First-principles data

Q: What does r2SCAN meta-GGA give for Ba2CaReO6 (space group P-1)?
A: The net spin moment is 0.00 μ_B/atom.

Q: What does HSE06 hybrid DFT give for Li2Pb3NpS6 (space group #12)?
A: The calculated minimum vertical gap between the valence and conduction bands is 2.07 eV.

Task: estimate the r2SCAN+U result for ZnCoO3 (space group #2).
Answer: C11 355 GPa, C12 152 GPa, C13 126 GPa, C22 335 GPa, C23 127 GPa and C33 265 GPa

Q: What does r2SCAN meta-GGA give for FeCoB2 (space group #26) (remark: the magnetic order is undecided)?
A: The maximum atomic magnetic moment μ_max is 1.76 μ_B, the μ_0M is 0.00 T, the absolute spin polarisation at the Fermi level is 0.00 % and the lowest energy among non-FM spin configurations, referenced to FM is -3 meV per magnetic atom.

Q: What does HSE06 hybrid DFT give for CaGeCl4 (space group #5)?
A: The calculated E_g is 4.21 eV.

Q: What does r2SCAN + spin-orbit coupling give for Mg2Rh5GaB2 (space group #127) (remark: The undoped crystal's own electrons and holes change the coefficient by 10 μV/K or more up to 10²¹ per cm³ at 300 K, up to 10²¹ at 600 K and up to 10²¹ at 900 K, and the second set's often at heavier doping and lower temperature too. Those values hang on the overlap, and on giving electrons and holes the same relaxation time. r2SCAN can close a real gap)?
A: The Seebeck tensor component S_aa at 300 K without doping is 6 μV K⁻¹, the Seebeck tensor component S_aa at 600 K without doping is 10 μV K⁻¹, the Seebeck tensor component S_aa at 900 K without doping is 12 μV K⁻¹, the intrinsic S_cc(300 K) is 15 μV K⁻¹, the intrinsic S_cc(600 K) is 25 μV K⁻¹ and the intrinsic S_cc(900 K) is 35 μV K⁻¹.

Q: What does r2SCAN meta-GGA give for double perovskite Cs2NaEuF6?
A: The net spin moment is 0.60 μ_B/atom.

Q: What does r2SCAN + spin-orbit coupling give for hole-type charge carriers in K2Au2P2Se6 (space group #12) (remark: The undoped crystal's own electrons and holes change the coefficient by 10 μV/K or more up to 10¹⁸ per cm³ at 900 K, and the second set's often at heavier doping and lower temperature too. Those values hang on the gap, and on giving electrons and holes the same relaxation time. r2SCAN usually makes a gap too narrow. HSE06 gives these bands a gap of 1.74 eV)?
A: The thermopower at 900 K for a doping level of 1e+18 cm⁻³ is 682 μV K⁻¹, the thermopower at 900 K for a doping level of 1e+19 cm⁻³ is 503 μV K⁻¹, the thermopower at 900 K for a doping level of 1e+20 cm⁻³ is 306 μV K⁻¹ and the thermopower at 900 K for a doping level of 1e+21 cm⁻³ is 118 μV K⁻¹.

Q: What does r2SCAN meta-GGA give for LaLu2Si6N11 (space group #100)?
A: The E_f is -1.48 eV per atom.

Task: estimate the r2SCAN meta-GGA result for silver aluminium sulfide (space group #166).
Answer: electron effective mass m_n* (density of states) 1.2 m0, effective density of states in the conduction band at 300 K 3.4e+19 cm⁻³, energy separation to the next conduction band 1.76 eV, m_h 0.75 m0, effective hole mass for density of states calculations 3.0 m0 and N_V (300 K) 1.3e+20 cm⁻³

Task: estimate the HSE06 hybrid DFT result for a defect pair of an As vacancy and a Zn-on-Ga substitution in CuAu-type InGaAs2 (an ordered alloy).
Answer: pairing energy (energy released on pairing) for Fermi level at the valence band maximum 0.75 eV, pairing energy (energy released on pairing) for Fermi level in the middle of the gap 0.67 eV, pairing energy (energy released on pairing) for Fermi level at the conduction band minimum 0.67 eV and pairing energy (energy released on pairing) for neutral pair from neutral constituents 1.30 eV

Q: What does r2SCAN+rVV10 give for Rb3Mg2Cl7 (space group #139)?
A: The avg. Bader charge (Rb) is 0.87 e, the avg. Bader charge (Mg) is 1.75 e and the avg. Bader charge (Cl) is -0.87 e.

Task: estimate the r2SCAN meta-GGA result for HfNb5C4 (space group #12).
Answer: bulk resistivity times mean free path along the axis where the product is largest 32.6 ×10⁻¹⁶ Ω m²

Task: estimate the r2SCAN meta-GGA result for LaY(AsO4)2 (space group #82).
Answer: hole effective mass in the ab plane 3.7 m0 and m_h* along c 5.6 m0

Task: estimate the r2SCAN+rVV10 result for Y5Bi4Se(110) surface (space group #87) (terminated by YBi over Bi).
Answer: work function 3.76 eV

Task: estimate the r2SCAN meta-GGA result for Mg2PdIn8 (space group P4/mmm).
Answer: imaginary part of the interband dielectric function at 3 eV 5.5 and imaginary part of the interband dielectric function at 5 eV 2.1

Task: estimate the r2SCAN meta-GGA result for Mg5AuGa4 (space group #123).
Answer: shear modulus of elasticity 13.3 GPa, E 37.0 GPa, Poisson's ratio (μ) 0.40, crystal density 5.40 g/cc, bulk modulus −V(∂P/∂V) 59.3 GPa and universal anisotropy factor A_U 12

Task: estimate the r2SCAN meta-GGA result for Ti2Cu2GeSiAs2 (space group P-4m2).
Answer: free-carrier plasma energy without interband screening 3.01 eV, smallest principal Drude plasma energy ħω_p 1.97 eV, energy of the lowest plasmon mode 18.74 eV, solar-weighted absorptance of an optically thick sample 47 %, T_vis of a 10 nm film 23 % and hyperbolic spectral bandwidth Δ(ħω) 0.00 eV

Task: estimate the SCAN0 result for HgCd2S2Se (space group #160) (on the lattice of HgZn2S2Se).
Answer: calculated E_g 2.03 eV

Q: What does MS-PBEl give for HfTiVTe6 (space group #156)?
A: The net spin moment is 0.14 μ_B/atom.

Q: What does r2SCAN meta-GGA give for Mg4Rh2PdAu (space group #166)?
A: The electric field gradient (EFG) V_zz at rhodium nuclei is -0.06 ×10²¹ V/m², the EFG asymmetry (Rh) is 0.00, the electric field gradient (EFG) V_zz at palladium nuclei is -0.34 ×10²¹ V/m², the EFG asymmetry (Pd) is 0.00, the size of the Pd NMR quadrupolar coupling C_Q is 5.35 MHz and the max. NQR freq. (Pd) is 1.61 MHz.

Task: estimate the r2SCAN+U result for KGe2V3O9 (space group #194).
Answer: mean atomic volume 13.7 Å³/atom

Q: What does r2SCAN+rVV10 shifted to the HSE06 gap give for C9H7CrO3 (space group #2)?
A: The threshold energy for direct absorption of 1 per micrometer is 3.05 eV, the calculated absorption threshold measured from the band-gap energy is 0.04 eV, the threshold energy for direct absorption of 10 per micrometer is 3.06 eV, the 589 nm absorption coefficient due to k-conserving transitions is 0.00 per μm and the ideal solar cell efficiency for a 0.5 μm thick absorber with direct absorption only is 2.9 %.

Task: estimate the r2SCAN meta-GGA result for YCu4P2 (space group P42/mnm).
Answer: avg. Bader charge (Y) 1.74 e, avg. Bader charge (Cu) 0.11 e and avg. Bader charge (P) -1.08 e

Q: What does r2SCAN meta-GGA give for SrTaGe3 (space group #194)?
A: The bulk resistivity times mean free path along the axis where the product is largest is 34.6 ×10⁻¹⁶ Ω m².

Q: What does r2SCAN+rVV10 give for ScTeI (space group #59)?
A: The electron effective mass parallel to the layers is 0.78 m0, the electron effective mass m_n* (density of states) is 2.0 m0, the effective density of states in the conduction band at 300 K is 7.2e+19 cm⁻³, the energy separation to the next conduction band is 0.00 eV, the m_h is 0.41 m0 and the in-plane hole mass is 0.28 m0.

Q: What does r2SCAN meta-GGA give for Ca4PdAu (space group C2/c)?
A: The lightness in the CIE L*a*b* color space is 86, the CIE 1976 a* coordinate is -4, the b* value is 11 and the metric chroma C*_ab is 12.

Q: What does r2SCAN with HSE06 band edges give for a Hf-on-Y substitution in trigonal yttrium oxyfluoride (in the growth that favours it most)?
A: The E_form at the VBM (q = +1) is -4.25 eV.

Q: What does r2SCAN meta-GGA give for Ag2TaNbO6 (space group P4/mmm)?
A: The energy above the hull (EAH) is 31 meV/atom, the cohesive energy of the solid is 5.85 eV per atom, the crystal density is 7.83 g/cc and the formation energy with SOC is -2.129 eV per atom.

Q: What does r2SCAN+U give for CdMnO2Cl (space group #11)?
A: The splitting between the top valence band and the next same-spin band is 0.14 eV.

Task: estimate the r2SCAN+rVV10 result for NaCuSnTe2 (space group #62).
Answer: E_f -0.43 eV per atom

Task: estimate the r2SCAN+U result for BaSrCuO3 (space group #12).
Answer: 5p orbital population per Ba atom (occupied states) 5.8, occupied Ba 5p band center relative to the valence band maximum -11.30 eV, 3d orbital population per Cu atom (occupied states) 9.3, occupied Cu 3d band center relative to the valence band maximum -3.90 eV, 2p orbital population per O atom (occupied states) 5.3 and occupied O 2p band center relative to the valence band maximum -1.98 eV